{"formula": "ordered Cd0.75Zn0.25Te", "sg": "C2/m, monoclinic", "xc": "SG4", "remark": "doubtful: it includes the strain energy of another functional's geometry", "ΔHf [eV per atom]": -0.20}
{"formula": "Np2LaTl3Se6", "sg": "C2/m, monoclinic", "xc": "r2SCAN+rVV10 shifted to the HSE06 gap", "index of refraction at 589 nm for light polarized perpendicular to the ab-plane": 2.82, "index of refraction for a-polarized light (589 nm)": 3.23, "b-axis refractive index at 589 nm": 3.23}
{"formula": "RhFrF6", "sg": "R-3, rhombohedral", "xc": "BEEF-vdW", "V/N [Å^3/atom]": 19.9}
{"formula": "InN0.932Sb0.068", "sg": "P6_3mc, hexagonal", "case": "random solid solution", "xc": "r2SCAN", "ΔHf [eV per atom]": -0.02}
{"formula": "Nd2Nb3Si4", "sg": "P21/c", "case": "(20-1) surface", "xc": "r2SCAN", "work function φ [eV]": 3.61}
{"formula": "AgCsF3", "sg": "I4/mcm, tetragonal", "xc": "r2SCAN", "theoretical VBM–CBM gap [eV]": 0.22}
{"formula": "ScMo2C2H", "sg": "P-3m1, trigonal", "xc": "r2SCAN", "V/N [Å^3/atom]": 10.3}
{"formula": "La6Sr21O26", "sg": "P1, triclinic", "xc": "r2SCAN, for the best-conducting or the mean polarisation", "interband onset energy (interband ε₂ = 1, best-conducting or average polarisation) [eV]": 0.36}